{"formula": "Al2O3", "sg": "R-3c", "case": "Sn migration by the interstitial mechanism, corundum, charge 0", "xc": "HSE06 hybrid DFT", "remark": "In r2SCAN a form with the displaced host atom further from the guest, or the host further rearranged, lies up to 0.4 eV below the lowest compact form", "migration energy (Em) for three-dimensional transport [eV]": 2.19}
{"formula": "BaLaMn2O6", "sg": "P4/mmm, tetragonal", "case": "migration of the O vacancy, path: the easiest", "xc": "r2SCAN+U on a learned potential's paths", "migration energy barrier [eV]": 0.89}
{"formula": "BeO", "sg": "P63mc", "case": "Ni migration by the vacancy mechanism, wurtzite, on Be's site, paired with a vacancy of Be, charge -2, unpaired electrons: 2", "xc": "r2SCAN meta-GGA", "barrier to migration along the (0 0 1) plane [eV]": 1.79, "maximum saddle-point energy of jumps in which the solute moves [eV]": 0.51, "three-dimensional diffusion barrier (upper limit) [eV]": 1.92}
{"formula": "Na2Ho2B2TeO10", "sg": "P21/c, monoclinic", "case": "migration of the Na vacancy, ion charge: 1, path: the easiest", "xc": "r2SCAN on a learned potential's paths", "migration energy barrier [eV]": 0.80}
{"formula": "α-quartz silica", "case": "Ga interstitial migration, triply positive", "xc": "r2SCAN meta-GGA", "remark": "this method missed its lab check", "Em along [0 0 1] [eV]": 0.11}
{"formula": "polar orthorhombic hafnium oxide", "case": "Si interstitial migration, net charge +4", "xc": "RPA+ on r2SCAN's orbitals", "remark": "this method missed its lab check", "Em along [0 0 1] [eV]": 1.77}
{"formula": "zinc telluride (ZnTe)", "case": "Ti interstitial migration, singly positive, unpaired electrons: 3", "xc": "r2SCAN meta-GGA", "remark": "this method missed its lab check", "migration energy barrier for 3D percolation [eV]": 1.41}
{"formula": "zinc oxide (ZnO)", "case": "P interstitial migration, triply positive", "xc": "HSE06 hybrid DFT", "remark": "In r2SCAN a form with the displaced host atom further from the guest, or the host further rearranged, lies up to 0.3 eV below the lowest compact form; At the lowest form or the saddle a carrier is only weakly bound, and spreads over much of the supercell; this method missed its lab check", "hopping barrier within the (0 0 1) plane [eV]": 1.37}
{"formula": "Ti4GeSi7", "sg": "I212121, orthorhombic", "case": "migration of the Si vacancy, path: the easiest", "xc": "r2SCAN on a learned potential's paths", "migration energy barrier [eV]": 0.35}
{"formula": "rutile tin dioxide", "sg": "P42/mnm, tetragonal", "case": "V_{Sn}-mediated Ta_{Sn} diffusion, triply negative", "xc": "r2SCAN meta-GGA", "Em along [0 0 1] [eV]": 3.66, "maximum saddle-point energy of jumps in which the solute moves [eV]": 3.35, "three-dimensional diffusion barrier (upper limit) [eV]": 4.92}